formula, symmetry, case, experiment, method, result
Ba2ScO3, Immm, -0.75% uniaxial strain along [001], -, MACE-MPA-0 (machine-learned potential), softest optical mode frequency at q = 0 (negative if unstable) 68.92 cm^-1
Ca2CuS3, Immm, -, -, HSE12, softest optical mode frequency at q = 0 (negative if unstable) 79.48 cm^-1
scheelite-type yttrium vanadate, -, (100) plane strained biaxially by -1%, "unstrained YVO4 (tetragonal, I41/amd): refractive index = 2.1 (single crystal, average index)", PBEsol, softest optical mode frequency at q = 0 (negative if unstable) 149.7 cm^-1; average ε_∞ 5.108; n_∞ (orientational average) 2.260
HfIrCu, Cmcm, -, -, PET-OMat-S (machine-learned potential), softest optical mode frequency at q = 0 (negative if unstable) 79.32 cm^-1
TiNbGaAl, Pmmm, +1% biaxial strain in the (100) plane, -, r2SCAN, softest optical mode frequency at q = 0 (negative if unstable) 170.3 cm^-1
Nb4Co3Ir, I4/mmm, -, -, r2SCAN, softest optical mode frequency at q = 0 (negative if unstable) 53.38 cm^-1
wurtzite magnesium telluride, -, (0001) plane strained biaxially by +1.5%, -, r2SCAN, softest optical mode frequency at q = 0 (negative if unstable) 43.28 cm^-1; direction-averaged lattice contribution to the thermal conductivity at 300 K 17.85 W/(m·K); κ_L perpendicular to c at 300 K 17.03 W/(m·K); lattice thermal conductivity in the c direction at 300 K 19.50 W/(m·K); average lattice thermal conductivity of the isotopically pure crystal at 300 K 19.13 W/(m·K)
V3Mo2, I4/mmm, -, -, PET-OMAD-S (machine-learned potential), softest optical mode frequency at q = 0 (negative if unstable) 104.1 cm^-1
L21 ZrPd2Al, -, (001) plane strained biaxially by +2%, -, MACE-MPA-0 (machine-learned potential), softest optical mode frequency at q = 0 (negative if unstable) 88.33 cm^-1
Nb5Zn, Cmmm, -, -, PBEsol, softest optical mode frequency at q = 0 (negative if unstable) 99.40 cm^-1
BeLi2Cl4, I-42m, at the lattice parameters of BeLi2Br4, -, r2SCAN, softest optical mode frequency at q = 0 (negative if unstable) 72.83 cm^-1; average ε_∞ 2.216; n_∞ (orientational average) 1.488; optical anisotropy Δn (n_e − n_o) 0.015
ZnScTlSSe3, P1, -, -, r2SCAN, softest optical mode frequency at q = 0 (negative if unstable) 56.90 cm^-1; average ε_∞ 7.102; n_∞ (orientational average) 2.665
In3Ga4P7, R3m, -, -, PBEsol, softest optical mode frequency at q = 0 (negative if unstable) 35.71 cm^-1
V5Mg, Cmmm, -, -, PET-MAD-S 1.6 (machine-learned potential), softest optical mode frequency at q = 0 (negative if unstable) 94.45 cm^-1
Zr3Ga5, Pmmm, on the lattice of Ti3Ga5, -, PBEsol, softest optical mode frequency at q = 0 (negative if unstable) 110.8 cm^-1
InGaAl2N4, Cm, -, -, r2SCAN, softest optical mode frequency at q = 0 (negative if unstable) 118.8 cm^-1; average ε_∞ 5.222; n_∞ (orientational average) 2.285
Sr3CaO4, Pm-3m, +0.5% uniaxial strain along [001], -, r2SCAN, softest optical mode frequency at q = 0 (negative if unstable) 88.03 cm^-1
MgBeGe2P4, I-4, at the lattice parameters of MgBeSi2P4, -, PBEsol, softest optical mode frequency at q = 0 (negative if unstable) 97.10 cm^-1
PdAuCuIn, Pmmm, -, -, PET-OMat-S (machine-learned potential), softest optical mode frequency at q = 0 (negative if unstable) 67.73 cm^-1
SrIn2P2, R-3m, at the lattice parameters of CaIn2P2, -, r2SCAN, softest optical mode frequency at q = 0 (negative if unstable) 65.34 cm^-1
SnPt3Te8, C2/m, -, -, rVV10, softest optical mode frequency at q = 0 (negative if unstable) 30.78 cm^-1
Hg4S3Te, P3m1, -, -, r2SCAN, softest optical mode frequency at q = 0 (negative if unstable) 12.57 cm^-1
W2SiGe, Pmmm, on the lattice of Ti2SiGe, -, r2SCAN, softest optical mode frequency at q = 0 (negative if unstable) -98.77 cm^-1
Cs4MoS4, P-43m, -, -, MACE-MPA-0 (machine-learned potential), softest optical mode frequency at q = 0 (negative if unstable) 39.57 cm^-1
CuNiGe3O8, Cm, -2.25% biaxial strain in the (100) plane, -, r2SCAN, softest optical mode frequency at q = 0 (negative if unstable) 160.1 cm^-1
MoWO5, I4mm, -, -, PET-OMat-S (machine-learned potential), softest optical mode frequency at q = 0 (negative if unstable) -57.05 cm^-1
CaZnGa2Al, I-4m2, -, -, HISS, softest optical mode frequency at q = 0 (negative if unstable) 95.89 cm^-1
NaZrAsO5, C2/c, -, -, r2SCAN, softest optical mode frequency at q = 0 (negative if unstable) 54.29 cm^-1; average ε_∞ 3.349; n_∞ (orientational average) 1.830
HfAuCu4, F-43m, "(001) in-plane biaxial strain of +2%, no out-of-plane cell relaxation", -, PET-OMat-S (machine-learned potential), softest optical mode frequency at q = 0 (negative if unstable) 84.43 cm^-1
RuPdSi2, Fm-3m, -, -, MACE-MPA-0 (machine-learned potential), softest optical mode frequency at q = 0 (negative if unstable) 94.26 cm^-1
SrHfSb, I4/mmm, -, -, PBEsol, softest optical mode frequency at q = 0 (negative if unstable) 78.92 cm^-1
Ra2LaSbO6, R-3, -, -, PBEsol, softest optical mode frequency at q = 0 (negative if unstable) 17.80 cm^-1; average ε_∞ 4.476; n_∞ (orientational average) 2.116; optical anisotropy Δn (n_e − n_o) -0.006